K6MnS4 (P63mc) by r2SCAN+rVV10 -> constant-volume heat capacity (Cv, 50 K) 96 J/(mol K), constant-volume heat capacity (Cv, 100 K) 191 J/(mol K), constant-volume heat capacity (Cv, 200 K) 248 J/(mol K), constant-volume heat capacity (Cv, 298 K) 262 J/(mol K), constant-volume heat capacity (Cv, 600 K) 271 J/(mol K), constant-volume heat capacity (Cv, 1000 K) 273 J/(mol K)